DFT (r2SCAN) predicts that BaN2Ti in P4/nmm has a Froehlich coupling parameter of the electron polaron of 1.11, an electron polaron binding energy of 62 meV, an effective mass of the electron polaron of 0.46 m₀, a hole Fröhlich parameter α<sub>h</sub> of 2.14, a binding energy E<sub>pol</sub> of a hole polaron of 122 meV and a hole-polaron mass m<sub>pol</sub> of 2.3 m₀.